Zn0.4375Cd0.5625Se/Cd0.6875Mg0.3125S0.125Se0.875 on Zn0.5Cd0.5Se(001)
functional: HSE06 with spin–orbit coupling
conduction band step from Zn0.4375Cd0.5625Se to Cd0.6875Mg0.3125S0.125Se0.875: 0.0871 eV
valence band step from Cd0.6875Mg0.3125S0.125Se0.875 to Zn0.4375Cd0.5625Se: 0.212 eV
calculated band gap of Zn0.4375Cd0.5625Se: 1.68 eV
calculated band gap of Cd0.6875Mg0.3125S0.125Se0.875: 1.98 eV

Zr2ZnBaN4 [Cmcm], n-type conduction
functional: r²SCAN with spin–orbit coupling
remark: The undoped crystal's own electrons and holes change the coefficient by 10 μV/K or more up to 10¹⁸ per cm³ at 900 K, and the second set's often at heavier doping and lower temperature too. Those values hang on the gap, and on giving electrons and holes the same relaxation time. r2SCAN usually makes a gap too narrow. HSE06 gives these bands a gap of 1.49 eV
peak relaxation-time-normalized power factor at 300 K: 3.7 ×10¹⁰ W/(m K² s)
peak relaxation-time-normalized power factor at 600 K: 11 ×10¹⁰ W/(m K² s)
peak relaxation-time-normalized power factor at 900 K: 19 ×10¹⁰ W/(m K² s)

PdSrTeO6 [P312], holes
functional: r²SCAN with spin–orbit coupling
thermoelectric power (TEP) at 300 K with doping of 1e+18 per cubic centimetre: 662 μV/K
thermoelectric power (TEP) at 300 K with doping of 1e+19 per cubic centimetre: 465 μV/K
thermoelectric power (TEP) at 300 K with doping of 1e+20 per cubic centimetre: 273 μV/K
thermoelectric power (TEP) at 300 K with doping of 1e+21 per cubic centimetre: 122 μV/K

ScAgSrTe3 [P2_1/m], n-type conduction
functional: r²SCAN with spin–orbit coupling
remark: The undoped crystal's own electrons and holes change the coefficient by 10 μV/K or more up to 10¹⁸ per cm³ at 600 K and up to 10¹⁹ at 900 K, and the second set's often at heavier doping and lower temperature too. Those values hang on the gap, and on giving electrons and holes the same relaxation time. r2SCAN usually makes a gap too narrow. HSE06 gives these bands a gap of 0.81 eV
thermoelectric power (TEP) at 300 K with doping of 1e+18 per cubic centimetre: -450 μV/K
thermoelectric power (TEP) at 300 K with doping of 1e+19 per cubic centimetre: -257 μV/K
thermoelectric power (TEP) at 300 K with doping of 1e+20 per cubic centimetre: -94 μV/K
thermoelectric power (TEP) at 300 K with doping of 1e+21 per cubic centimetre: -22 μV/K

HoSF [P4/nmm], calculated at 300 K
functional: r2SCAN
lattice thermal conductivity along the a axis: 5.5 W/m·K
phonon thermal conductivity along b: 5.5 W/m·K
lattice thermal conductivity along the c axis: 4.3 W/m·K

2H-strontium nickelate, Ni 2p3/2 core level
functional: r²SCAN+U
binding energy relative to the valence band maximum: 857.73 eV

BiGaPd2Zr2 [I-42d]
functional: r2SCAN
unsigned quadrupole coupling constant (QCC) of Ga: 4.87 MHz
highest zero-field quadrupole resonance frequency of the Ga nuclei: 2.44 MHz
electric field gradient Vzz at Bi: 4.73 ×10²¹ V/m²
bismuth electric field gradient (EFG) asymmetry parameter: 0.00
unsigned quadrupole coupling constant (QCC) of Bi: 48.3 MHz
highest zero-field quadrupole resonance frequency of the Bi nuclei: 8.05 MHz

Ca5Ba3 [R-3m]
functional: r2SCAN
electron population outside the atomic regions per formula unit: 0.26

C6H6In2Br2Se4 [P-1], under 1 GPa pressure
functional: CHGNet 0.3.0+D3(BJ) (machine-learned potential)
mean atomic volume: 16 Å^3/atom

InPtS4 [C2/m]
functional: r²SCAN+rVV10
density ρ: 5.74 g/cm³
energy above the lowest-energy combination of other phases: 93 meV/atom
atomization energy per atom: 3.96 eV per atom

Hf4ZrRh5 [P4/mmm]
functional: r2SCAN
hyperbolic window width: 0.00 eV
avg. Im ε_inter for λ from 800 to 2500 nm: 31

RhScSi [Pnma]
functional: r2SCAN
rms displacement of Sc along the a axis at 298 K: 0.075 Å
square root of the b-axis mean-square displacement of Sc at 298 K: 0.077 Å
square root of the c-axis mean-square displacement (MSD) of Sc at 298 K: 0.074 Å
rms displacement of Rh along the a axis at 298 K: 0.065 Å
square root of the b-axis mean-square displacement of Rh at 298 K: 0.062 Å
square root of the c-axis mean-square displacement (MSD) of Rh at 298 K: 0.066 Å